Simulation summary

Compound; Space group; Case; Theory; Remark; Result; measured
a-Ga0.43Sn0.42Zn0.09Al0.06O1.67; -; -; r2SCAN+rVV10; a learned potential made the glass; "harmonic heat capacity (100 K) 0.178 J/(g K); harmonic heat capacity (150 K) 0.268 J/(g K); harmonic heat capacity (200 K) 0.339 J/(g K); harmonic heat capacity (250 K) 0.393 J/(g K); harmonic heat capacity (300 K) 0.434 J/(g K); harmonic heat capacity (400 K) 0.486 J/(g K)"; -
Hf2CSb; R-3m; -; DFT (r2SCAN); -; band centre from the Fermi level (filled shells, Sb 5p) -3.50 eV; -
LaLu2Cu; P4mm; -; DFT (r2SCAN); without LO-TO splitting; highest zone-center phonon 131 cm⁻¹; -
K2Mg2SbBi; P2_1/m; -; optPBE-vdW; doubtful: it includes the strain energy of another functional's geometry; energy relative to the P4mm order -0.316 meV/atom; -
In2Ni6C; P4/mmm; -; DFT (r2SCAN); -; "width of hyperbolic range 0.00 eV; mean interband ε2 from 800 to 2500 nm 42"; -
K6O5AsCl; F-43m; -; r2SCAN shifted to the HSE06 gap; -; "refractive index at long wavelengths 1.56; electronic permittivity 2.42; refractive index at 589 nm 1.59; Abbe number 22; onset of direct absorption at 1 per μm 3.11 eV; calculated onset above band gap 0.07 eV"; -
CoNb6As2; P-62m; -; DFT (r2SCAN); -; "interband ε2 (3 eV) 18; interband ε2 (5 eV) 13"; -
Ho3Tl5; Cmcm; -; DFT (r2SCAN); -; "interband ε2 (3 eV) 13; interband ε2 (5 eV) 7.2"; -
ZnPbF6; R-3; -; DFT (r2SCAN); without LO-TO splitting; highest zone-center phonon 545 cm⁻¹; -
Mn2Ga2Se5; P-3m1; -; r2SCAN+rVV10; -; "rms displacement at 298 K (Mn, perpendicular to c) 0.136 Å; rms displacement at 298 K (Ga, perpendicular to c) 0.108 Å; rms displacement at 298 K (Se, perpendicular to c) 0.113 Å"; -
Fm-3m Au(111) on R-3m Bi2Te3(0001); -; -; r2SCAN+rVV10; this method failed a lab check: work of separation; work of separation 0.731 J/m²; -
Cr2WV; Fm-3m; -; DFT (r2SCAN); -; "interband ε2 (0.5 eV) 33; interband ε2 (0.75 eV) 22; interband ε2 (1 eV) 20; interband ε2 (1.25 eV) 22; interband ε2 (1.5 eV) 21; interband ε2 (2 eV) 34"; -
InAg2Gd; Fm-3m; -; DFT (r2SCAN); -; "colour CIELAB (L*) 74; colour CIELAB (a*) 0.00; colour CIELAB (b*) 2; colour CIELAB (C*) 2"; -
Sn3La5S; P6_3/mcm; Mössbauer hyperfine parameters of 119Sn; DFT (r2SCAN); -; "isomer shift against CaSnO3 or SnO2 (Sn) 1.90 mm/s; quadrupole splitting (Sn) -0.88 mm/s; field gradient Vzz (Sn) 10.6 ×10²¹ V/m²; field gradient's asymmetry (Sn) 0.16"; -
SrSnO3(010) deposited on YCuS2(100); -; -; r2SCAN+rVV10 with HSE06 band edges; -; "valence offset (film less substrate) -2.66 eV; conduction offset (film less substrate) -1.74 eV"; -
Ga2InKI4; P2/m; -; r2SCAN+rVV10; -; electron effective mass 0.30 electron masses; -
2H-MoSe2; -; -; hybrid DFT (HSE06); -; calculated band gap 1.39 eV; band gap 1.1 eV (2H, bulk, indirect)
CdZn4O5; I-4m2; N on O's site, site 4f at 0 0.5 0.06; r2SCAN with HSE06 band edges; -; "transition level above valence band (0/-1) 1.64 eV; transition level below conduction band (0/-1) 0.25 eV"; -
Fe2Ba3TeO9; P6_3mc; -; r2SCAN+U; -; hole mass (in the ab plane) 4.3 m_e; -
ZnMg2O3; P-3m1; -; DFT (r2SCAN); -; "bulk over shear modulus 1.68; longitudinal sound speed 8.13 km/s; transverse sound speed 4.69 km/s; mean sound speed 5.20 km/s; Debye temperature 733 K; minimum lattice thermal conductivity 2.2 W/(m K)"; -
BaB2C16; Cmmm; -; r2SCAN, quasi-harmonic to first order; -; "mean linear thermal expansion at 300 K by r2SCAN 1.1 10⁻⁶/K; mean linear thermal expansion from 300 to 1000 K by r2SCAN 2.3 10⁻⁶/K; mean Grüneisen parameter at 300 K by r2SCAN 0.13; thermal pressure coefficient at 300 K by r2SCAN 0.16 MPa/K"; -
Y5ScN6; C2/m; neutral Y vacancy, site 2a at 0 0 0, Y-rich; DFT (r2SCAN); -; formation energy 8.42 eV; -
SrBa2TeO6; R-3; vanadium dopant on a Te site; r2SCAN with HSE06 band edges; further charges may be stable; "transition level above valence band (+1/-1) 1.73 eV; transition level below conduction band (+1/-1) 3.55 eV; transition level above valence band (-1/-2) 4.06 eV; transition level below conduction band (-1/-2) 1.22 eV"; -
Hf7ZrO16; I-4m2; -; DFT (r2SCAN); signs depend on the cell's orientation; second-harmonic coefficient (d31) -0.24 pm/V; -